Simulation summary

delta-Cr by DFT (r2SCAN) -> √⟨u²⟩ per Cartesian component for Cr at 0 K 0.037 Å
tetragonal Fe4NiRh3 (space group I4/mmm) by DFT (r2SCAN) -> G-modulus 65.8 GPa, modulus of elasticity in tension 178 GPa, Poisson's ratio 0.36, calculated density 9.44 g/cm3, bulk modulus (K) 205 GPa, universal anisotropic index 2.8
tetragonal SrLa2S2F4 (space group I4/mmm) by hybrid DFT (HSE06) -> lowest optical-branch frequency at the BZ center (negative for an imaginary mode) 72.44 cm^-1
triclinic CuP4O11 (space group P-1) by hybrid DFT (HSE06) -> computed band-gap energy 4.7 eV
rhombohedral Ge2TeI2 (space group R-3m) by hybrid DFT (HSE06) -> computed band-gap energy 1.6 eV
PtNi2Cu3 (space group P-6m2) by DFT (r2SCAN) -> lowest optical-branch frequency at the BZ center (negative for an imaginary mode) 45.13 cm^-1
Sc8IrAl2 (space group Immm) by DFT (r2SCAN) -> number of electrons in occupied 3d states per Sc atom 1.9, centre of gravity of the occupied Sc 3d states with respect to the Fermi energy -1.48 eV, number of electrons in occupied 5d states per Ir atom 8.0, centre of gravity of the occupied Ir 5d states with respect to the Fermi energy -3.35 eV, number of electrons in occupied 3p states per Al atom 2.9, centre of gravity of the occupied Al 3p states with respect to the Fermi energy -1.94 eV
cubic NiIrCuSn (space group F-43m) by DFT (r2SCAN) -> ε2^inter(3 eV) 9.6, ε2^inter(5 eV) 6.8
Zr2O (space group P-3m1) by DFT (r2SCAN) -> ε2^inter(3 eV) 11, ε2^inter(5 eV) 7.6
monoclinic CuAl2CrTi2S8 (space group Cm) by DFT (r2SCAN) -> Cu a-axis RMS displacement at 298 K 0.094 Å, root-mean-square displacement of copper atoms along b at 298 K 0.097 Å, rms thermal displacement of Cu atoms parallel to c at 298 K 0.095 Å, Al a-axis RMS displacement at 298 K 0.086 Å, root-mean-square displacement of aluminum atoms along b at 298 K 0.087 Å, rms thermal displacement of Al atoms parallel to c at 298 K 0.083 Å
tetragonal ZrTi4Zn (space group P4/mmm) by DFT (r2SCAN) -> average Bader volume of Zr 22.7 Å³, average Bader volume of Zn 19.5 Å³
monoclinic SmMoO4Cl (space group C2/m), evaluated at temperature T = 300 K by DFT (r2SCAN) -> single-grain lattice thermal conductivity κl (a axis, 100 nm grain) 1.6 W/m-K, κL along b in a single 100 nm grain 1.5 W/m-K, lattice contribution to the thermal conductivity along c within one grain of size 100 nm 1.7 W/m-K